Calculated properties

Calculations on K2Yb2BiAs (P4mm) with r2SCAN+rVV10 yield an As 4p-band center vs. VBM (occupied states) of -2.53 eV.
With r2SCAN+rVV10, we obtain for monoclinic PuH<sub>2</sub>Br<sub>6</sub> (C2/c) a Br 4p-band center vs. VBM (occupied states) of -1.41 eV.
With r2SCAN+rVV10, we obtain for monoclinic Cs<sub>5</sub>BaTaP<sub>4</sub> (Cc) a P 3p-band center vs. VBM (occupied states) of -1.26 eV.
With r2SCAN+rVV10, we obtain for monoclinic CsGaS<sub>3</sub> (P2<sub>1</sub>/c) a S 3p-band center vs. VBM (occupied states) of -2.48 eV.
With r2SCAN+rVV10, we obtain for monoclinic RbCrP<sub>2</sub>Se<sub>2</sub>S<sub>5</sub> (C2) a Se 4p-band center vs. VBM (occupied states) of -2.19 eV, a 3p-projected electron count per S site in the occupied bands of 4.6 and a S 3p-band center vs. VBM (occupied states) of -2.76 eV.
Calculations on monoclinic Ag<sub>2</sub>CdSiSe<sub>2</sub>S<sub>2</sub> (C2) with r²SCAN yield a Se 4p-band center vs. VBM (occupied states) of -2.79 eV, a 3p-projected electron count per S site in the occupied bands of 4.9 and a S 3p-band center vs. VBM (occupied states) of -3.37 eV.
With r2SCAN+rVV10, we obtain for rhombohedral CsLiPb<sub>2</sub>Br<sub>6</sub> (R3) a Br 4p-band center vs. VBM (occupied states) of -1.83 eV.
With r2SCAN+rVV10, we obtain for triclinic RbPaCl<sub>14</sub> (P1) a Cl 3p-band center vs. VBM (occupied states) of -1.85 eV.
Calculations on orthorhombic BaNpS<sub>3</sub> (Pnma) with r2SCAN+rVV10 yield a S 3p-band center vs. VBM (occupied states) of -2.17 eV.
With r2SCAN+U+rVV10, we obtain for monoclinic Tl<sub>3</sub>MoBr<sub>7</sub> (Cm) a Br 4p-band center vs. VBM (occupied states) of -2.54 eV.
Calculations on monoclinic NpTe<sub>2</sub>Br<sub>2</sub> (C2/m) with r2SCAN+rVV10 yield a Te 5p-band center vs. VBM (occupied states) of -2.28 eV, a 4p-projected electron count per Br site in the occupied bands of 5.3 and a Br 4p-band center vs. VBM (occupied states) of -2.95 eV.
Calculations on orthorhombic SrYAgTe<sub>2</sub>Se (Cmcm) with r2SCAN+rVV10 yield a Te 5p-band center vs. VBM (occupied states) of -2.14 eV, a 4p-projected electron count per Se site in the occupied bands of 5.0 and a Se 4p-band center vs. VBM (occupied states) of -2.91 eV.
Calculations on trigonal CsTlMoBr<sub>6</sub> (P-31c) with r2SCAN+U+rVV10 yield a Mo 4d-band center vs. VBM (occupied states) of -3.10 eV, a 4p-projected electron count per Br site in the occupied bands of 5.4 and a Br 4p-band center vs. VBM (occupied states) of -2.33 eV.
With r2SCAN+rVV10, we obtain for monoclinic Rb<sub>2</sub>TlInCl<sub>6</sub> (P2<sub>1</sub>/c) an In 5s-band center vs. VBM (occupied states) of -6.55 eV, a 5p-projected electron count per In site in the occupied bands of 1.4, a 3p-projected electron count per Cl site in the occupied bands of 5.5 and a Cl 3p-band center vs. VBM (occupied states) of -1.79 eV.
With r2SCAN+rVV10, we obtain for orthorhombic CsLiPu<sub>2</sub>S<sub>4</sub> (Cmcm) a S 3p-band center vs. VBM (occupied states) of -3.08 eV.
Calculations on TbRbTe₂ (R-3m, rhombohedral) with r2SCAN+rVV10 yield a Te 5p-band center vs. VBM (occupied states) of -1.68 eV.